| compound | symmetry | method | result |
|---|---|---|---|
| CuGaO6Si2 | #15 | hybrid DFT (HSE06) | computed direct band gap 4.05 eV; computed band gap including spin-orbit coupling 3.91 eV; density 3.37 g cm⁻³; E_compound − E_competing phases 55 meV/atom |
| NaRa2ReO6 | Fm-3m | hybrid DFT (HSE06) | computed direct band gap 3.37 eV; computed band gap including spin-orbit coupling 3.32 eV; computed smallest same-k valence-to-conduction gap with SOC 3.35 eV |
| K3Ac2PuO6 | C2/m | hybrid DFT (HSE06) | computed direct band gap 2.37 eV |
| Na2InSn2Cl7 | Imm2 | hybrid DFT (HSE06) | computed direct band gap 2.68 eV; computed band gap including spin-orbit coupling 2.59 eV; computed smallest same-k valence-to-conduction gap with SOC 2.59 eV |